{"formula": "monoclinic WO2", "sg": "P21/c", "xc": "r2SCAN0", "spin contribution to the W magnetic moment [Bohr magnetons]": 0.29}